Calculated properties

* calcium cobalt carbide CaCoC (P4/nmm, #129): SevenNet-0 (machine-learned potential) unit cell volume 98.66 Å³, number of formula units Z 2
* FrRuF6 (R-3m): r2SCAN+D3(BJ) unit cell volume (hexagonal axes, 24 atoms) 454.4 Å³
* rubidium niobium fluoride RbNbF3 (Pm-3m, #221): DFT-r2SCAN (remark: doubtful: the cells may be in different spin or electronic states, so their differences needn't come from the stated change) unit-cell volume (5 atoms) 80.62 Å³, volume per atom 16.12 Å³
* intermetallic W3Mo4 (C2/m, #12): EAM (force field) unit-cell volume 221.5 Å³, number of atoms in the cell 14
* lutetium uranium oxide Lu2UO6 (P2/c, #13): DFT-r2SCAN volume of the unit cell (Z = 4) 434.5 Å³
* cesium silver thallium fluoride Cs2AgTlF6 (Fm-3m, #225): GAM unit-cell volume 824.1 Å³, number of atoms in the cell 40
* AsIn4P2Sb (P-4m2, #115): DFT-PBEsol conventional cell volume 226.0 Å³, number of formula units Z 1
* indium gallium phosphide In2Ga5P7 (R3m, #160): DFT-PBEsol unit cell volume (hexagonal axes) 905.2 Å³, number of atoms in the cell 42
* ReS2Se2Ta (P3m1, #156): DFT (LDA) unit cell volume (Z = 1) 111.1 Å³
* indium gallium aluminum selenide In2GaAlSe6 (P-6m2, #187): PBE+D3(BJ) unit cell volume 249.8 Å³, number of formula units Z 1
* yttrium aluminum nitride YAl3N4 (C2/m, #12): DFT-PBE cell volume V (16 atoms) 167.2 Å³
* sodium lithium palladium selenide NaLiPdSe2 (Cmc2_1, #36): r2SCAN+rVV10 unit cell volume 398.2 Å³, number of formula units Z 4, volume per atom 19.91 Å³
* intermetallic Mn2Co4Ga (P6_3/mmc, #194): DFT-r2SCAN volume of the conventional unit cell (Z = 2) 169.8 Å³
* AuGaSn (P4/nmm): DFT-r2SCAN unit cell volume (6 atoms) 132.1 Å³
* Sn3Ge (I-42d): DFT-PBEsol conventional cell volume (16 atoms) 394.0 Å³
* intermetallic HfMo5Ga2 (P-4m2, #115): PET-OMat-S (machine-learned potential) unit cell volume (8 atoms) 128.0 Å³
* strontium scandium osmium oxide Sr2ScOsO6 (C2/m, #12): DFT-r2SCAN unit-cell volume 255.4 Å³, number of atoms in the cell 20
* gold gallium hafnium oxide AuGaHfO3 (P2_1/c, #14): DFT-r2SCAN unit cell volume 319.9 Å³, number of atoms in the cell 24
* Ti2V3C4 (C2/m): HISS cell volume 178.3 Å³, number of atoms in the cell 18
* Al2AsSb (P-4m2, #115): r2SCAN+rVV10 unit-cell volume 103.3 Å³, number of formula units Z 1
* bixbyite indium oxide (Ia-3, #206): PBEsol, at 300 K with vibrations, on the crystal relaxed again in that cell volume V (80 atoms) 1060 Å³
* Mg3Cd (Pm-3m): DFT-PBEsol volume of the unit cell 85.58 Å³, number of formula units Z 1, volume per atom 21.39 Å³
* magnesium indium germanide Mg3InGe8 (R-3m, #166): AM05 unit cell volume (hexagonal axes, 36 atoms) 774.5 Å³
* cubic double perovskite AlO6SbSr2: DFT-r2SCAN unit cell volume 469.6 Å³, number of atoms in the cell 40